First-principles data

formula & symmetry & case & functional & remark & result \\
\hline
AsP3 & - & Pb_As in a sheet, 1 in 12 & PBEsol+D3(BJ) & doubtful & workfunction 5.2 eV \\
orthorhombic AgZn5 & Cmmm & - & PET-OMAD-S (machine-learned potential) & - & E_form 0.0 eV/atom \\
orthorhombic Mg2Cu4Ga3 & Cmce & - & r2SCAN meta-GGA & - & plasma energy 5.97 eV; rms band velocity at the Fermi level 8.17 ×10⁵ m/s; ρλ 12.3 ×10⁻¹⁶ Ω m²; ωp,min 5.25 eV; largest principal value of ωp 6.94 eV; product of resistivity and electron mean free path along the most favourable axis 9.91 ×10⁻¹⁶ Ω m² \\
hexagonal Cs2Ge4O9 & P63/m & - & r2SCAN + spin-orbit coupling & - & spin splitting ΔEVB 0.00 meV; valence-band linear Rashba/Dresselhaus spin-splitting coefficient 0.00 eV Å; CB spin splitting 0.00 meV; k-linear conduction-band spin-splitting coefficient 0.00 eV Å \\
InAlN2 & R3m & -1.6% biaxial strain in the (10-10) plane & PET-OMat-S (machine-learned potential) & - & volume 13 Å³/atom \\
La2O3(0001) (P-3m1)/ZrN(100) (Fm-3m) interface & - & - & r2SCAN+rVV10 & an idealized interface; this method failed its lab check & clamped-ion interfacial 1/C -0.9 m²/F; EOT increase with ions held fixed -0.3 Å \\
tetragonal SmCoGa5 (1 0 0) & P4/mmm & terminated by 3 Ga, with SmCoGa2 beneath & r2SCAN meta-GGA & - & workfunction 4.6 eV \\
Pd5Ga2 & Pnma & - & r2SCAN meta-GGA & - & plasma energy 3.00 eV; rms band velocity at the Fermi level 4.50 ×10⁵ m/s; ρλ 26.0 ×10⁻¹⁶ Ω m²; ωp,min 2.71 eV; largest principal value of ωp 3.16 eV; product of resistivity and electron mean free path along the most favourable axis 23.8 ×10⁻¹⁶ Ω m² \\
tetragonal HgInGaS4 (1 0 1) & I-4 & - & r2SCAN+rVV10 & - & surface energy γ 0.6 J/m^2 \\
orthorhombic Mn6Co5Pt & Immm & - & r2SCAN meta-GGA & - & volume magnetization μ0M 2.03 T; spin polarization ratio at the Fermi level 82 % \\
tetragonal SnZrSe4 & I-4 & on the lattice of SnGeSe4 & DD-r2SCANH & - & computed lowest direct band-gap energy E_dir 2.511 eV \\
Sr8Co3Ru & Pm-3m & on the lattice of Sr8RuIr3 & HSE06 hybrid DFT & - & density of states N(E) averaged over approximately EF ± 0.4 eV 0.477 states/eV per atom; electron spin polarization in an energy window around EF -4.64 %; largest on-site spin moment 2.083 μB \\
arsenopyrite-type RhP2 & - & - & r2SCAN + spin-orbit coupling & The undoped crystal's own electrons and holes change the coefficient by 10 μV/K or more up to 10¹⁹ per cm³ at 600 K and up to 10¹⁹ at 900 K, and the second set's often at heavier doping and lower temperature too. Those values hang on the gap, and on giving electrons and holes the same relaxation time. r2SCAN usually makes a gap too narrow. HSE06 gives these bands a gap of 0.81 eV & thermopower of the undoped material at 300 K assuming DOS-proportional scattering 658 μV K⁻¹; thermopower of the undoped material at 600 K assuming DOS-proportional scattering 385 μV K⁻¹; thermopower of the undoped material at 900 K assuming DOS-proportional scattering 286 μV K⁻¹ \\
AgAu4Zn4 & I4/m & - & r2SCAN meta-GGA & - & electronic density of states N(EF) with SO coupling 0.26 per eV per atom \\
BaSrCd2F8 & I-4 & - & r2SCAN meta-GGA & - & electron effective mass in the ab plane 0.56 mₑ; me*[001] 0.54 mₑ \\
monoclinic Ba2SrCu6Al3 & C2/m & - & MACE-MPA-0 (machine-learned potential) & - & G_Hill 24.96 GPa; polycrystalline Young's modulus (Hill) 63.30 GPa; Γ-point frequency of the computational cell's topmost phonon branch 297.1 cm^-1; formation energy referenced to the R-3m phases of BaCu2Al and SrCu2Al 2.508 meV per atom; Poisson's ratio νH in the Hill approximation 0.268; polycrystalline P-wave velocity 3.978 km/s \\